Calculated properties

Co2NiP6Si3 (C2, #5) by PBEsol+DMFT -> electronic heat capacity coefficient 17.94 mJ/(mol K²)
HfRu2Si2 (I4/mmm, #139) by PBEsol+DMFT -> electronic heat capacity coefficient 3.775 mJ/(mol K²)